First-principles data

formula & space group & functional & result \\
\hline
chromium dichloride (CrCl2) & P21/m, #11 & r2SCAN+U+rVV10 & volume of the conventional unit cell (Z = 2) 140.4 Å³ \\
intermetallic Co3Ni13 & Amm2, #38 & DFT-r2SCAN & volume of the conventional unit cell 337.9 Å³; number of formula units Z 2; volume per atom 10.56 Å³ \\